Ba5PtAg2O [Cmc21]; r2SCAN meta-GGA; Ba 5d PDOS at EF (states/eV/Ba atom) 0.59; Pt 5d PDOS at EF (states/eV/Pt atom) 0.050; Ag 4d PDOS at EF (states/eV/Ag atom) 0.014; O 2p PDOS at EF (states/eV/O atom) 0.056